Simulation summary

Formula  Symmetry  Case  Functional  Remark  Result
wurtzite GaN  P63mc  Al on Ga's site next to Sn on Ga's site  r²SCAN  -  pair binding energy (positive if bound) for (Al_Ga–Sn_Ga)^• formed from Al_Ga^× + Sn_Ga^• 0.02 eV
glassy Hf0.91Sc0.09O1.757N0.132  -  -  r2SCAN+rVV10  a learned potential made the glass  minimum thermal conductivity at room temperature (Cahill-Pohl model) 0.93 W/m-K; glass-limit thermal conductivity from Cahill's formula for T ≫ ΘD 1.0 W/m-K; longitudinal sound speed cL 4.81 km/s; shear-wave velocity VS 2.55 km/s